Compound  Symmetry  Theory  Field gradient Vzz (Tl) [×10²¹ V/m²]  Field gradient's asymmetry (Tl)  Field gradient Vzz (Br) [×10²¹ V/m²]  Field gradient's asymmetry (Br)  Quadrupole coupling size (Br) [MHz]  Highest NQR line (Br) [MHz]
Br6ReTl2  Fm-3m  r2SCAN+rVV10  0.005  0.00  28.1  0.00  210  105